First-principles data

PBEsol gives orthorhombic Pd5Ag3 (space group #65) a conventional cell volume of 244.1 Å³ and a number of atoms in the cell of 16. r²SCAN predicts that Ba2AuO2Br (space group R-3m) has a conventional cell volume (hexagonal axes, 18 atoms) of 487.4 Å³. PET-MAD-S 1.6+D3(BJ) (machine-learned potential) predicts that B-divanadium pentoxide (space group #15) has a conventional cell volume of 283.8 Å³, a number of atoms in the cell of 28 and a volume per atom of 10.13 Å³. rev-vdW-DF2 gives GeTe2 (space group Ibam) a conventional cell volume (Z = 4) of 394.6 Å³. r²SCAN gives In4PAsSb2 (space group I-4) a conventional cell volume (16 atoms) of 494.2 Å³ and a volume per atom of 30.89 Å³. PBE gives hexagonal Ta3PbS6 (space group #193) a conventional cell volume (20 atoms) of 439.9 Å³. PBE gives trigonal LaCeCu2Sn2 (space group #164) a conventional cell volume of 146.3 Å³ and a number of formula units Z of 1. PBEsol gives orthorhombic In5P3As2 (space group #44) a conventional cell volume of 529.2 Å³ and a number of formula units Z of 2. r2SCAN+D3(BJ) gives tetragonal Y4SnSiS2 (space group #119) a conventional cell volume (16 atoms) of 388.1 Å³. PET-OMat-S (machine-learned potential) gives cubic ordered YZn0.5Hg0.5 (space group #225) a conventional cell volume of 392.7 Å³ and a number of atoms in the cell of 16. r²SCAN gives cubic ZrPt7 (space group #225) a conventional cell volume of 505.9 Å³, a number of atoms in the cell of 32 and a volume per atom of 15.81 Å³. PBEsol predicts that monoclinic BaSr3Au2O4I2 (space group #8) has a conventional cell volume of 599.4 Å³, a number of formula units Z of 2 and a volume per atom of 24.98 Å³. HSE06 predicts that triclinic ZnTlAlS3Te (space group #1) has a conventional cell volume (Z = 1) of 179.0 Å³. PET-OMAD-S (machine-learned potential) gives orthorhombic Ga2In4AsSb5 (space group #25) a conventional cell volume (Z = 1) of 376.3 Å³ and a volume per atom of 31.36 Å³. rev-vdW-DF2 gives trigonal Ge2SbGaTe5 (space group #156) a conventional cell volume (Z = 1) of 255.5 Å³ and a volume per atom of 28.39 Å³. PBE+D3(BJ) predicts that trigonal Zn3SSeTe (space group #156) has a conventional cell volume (Z = 1) of 139.5 Å³.